First-principles data

crystal; space group; system; functional; remark; surface energy [J m-2]; experimental value
Mo3Ag; Cmmm; (010) surface, 4.3 Å film; PBEsol; -; 2.20; -
Sc₂CoZn; P4/mmm; (102) facet; r2SCAN; -; 1.56; -
Sr₂Ca₂Mg; I4/mmm; (100) facet, 6.2 Å thick film; PET-OMAD-S (machine-learned potential); -; 0.46; -
CuZr₂S₄; Fd3̄m; (111) facet, outermost layer half a layer of Zr, subsurface Cu; r2SCAN; -; 0.77; -
Cu2Al; P-3m1; (10-10) surface, 7.1 Å film; HISS; doubtful: it includes the strain energy of another functional's geometry; 1.61; -
MgF2; Pbcn; (010) surface, 5.6 Å film; SevenNet-l3i5 (machine-learned potential); -; 0.66; -
Zr2Ga3; Fdd2; (100) surface; r2SCAN; -; 1.64; -
La₂AlSi; Amm2; (010) facet, 9.0 Å thick film; r2SCAN+SOC; -; 1.16; -
KNbO3; Pm-3m; (211) surface; r2SCAN; may be polar; 2.13; -
ThAl3; P63/mmc; (10-11) surface; r2SCAN; -; 1.32; -
Ba₂AuBi; Fm3̄m; (110) facet; r2SCAN+rVV10; -; 0.60; -
Nb2FeB2; P4/mbm; (100) surface; r2SCAN; -; 3.32; -
LaPt₄Cu; P6̄m2; (112̄0) facet; r2SCAN; -; 1.65; -
LiCr₂(PO₄)₃; Cc; (111) facet; r2SCAN; -; 0.81; -
Sr₃Ca₄Zn; P4/mmm; (110) facet, 8.2 Å thick film; HSE06; doubtful: it includes the strain energy of another functional's geometry; 0.40; -
K₂GeH₃; P3m1; (0001) facet; r2SCAN; -; 0.19; -
SiO₂; Cmc2₁; (010) facet; r2SCAN+rVV10; -; 1.70; SiO2 (amorphous): mean surface energy = 0.259 J/m² (296 K, heat of solution)
SrPt₂Sb₂; P4/nmm; (101) facet, outermost layer half a layer of Sr, subsurface half a layer of Sr and PtSb; r2SCAN; -; 0.69; -
Na₂O₂; P6̄2m; (101̄0) facet, outermost layer Na, subsurface 2 O, Na and Na₂O₂; r2SCAN; -; 0.89; -
Mg₇SiN₆; Ibam; (103) facet; r2SCAN; -; 1.59; -
Ba₃SiO; Pnma; (100) facet, outermost layer 2 Ba, subsurface Si; r2SCAN+rVV10; The ionisation energy lies outside the usual range, so it may be wrong; 0.59; -
ZnPo; F-43m; (331) surface; r2SCAN+rVV10; may be polar; 0.48; -
ZrPd6Au2; C2/m; (100) surface, 16.8 Å film; EAM (force field); -; 1.54; -
pyrochlore La₂Zr₂O₇; -; (211) facet; r2SCAN; -; 1.71; -
CaW₃O₉; P2₁/m; (001) facet; r2SCAN; -; 1.15; -
SrRuO₃; Pnma; (100) facet; r2SCAN; -; 1.34; -
Ag₄Mn₃O₈; R32; (011̄2) facet; r2SCAN+U; -; 1.58; -
FeSO₄; Pmn2₁; (100) facet, 8.9 Å thick film; r2SCAN; not the ground state; 0.48; -
YWN₃; C2/c; (221̄) facet; r2SCAN; perhaps lowered by a distortion; 1.31; -
Ti₈Si; C2/m; (111) facet; PBEsol; -; 2.06; -
SrAg2GaS4; I-42m; (100) surface, 13.5 Å film; HSE06; doubtful: it includes the strain energy of another functional's geometry; 0.38; -
Cs₂PtH₆; Fm3̄m; (110) facet, outermost layer 2 H, subsurface Cs₂PtH₂; r2SCAN; -; 0.18; -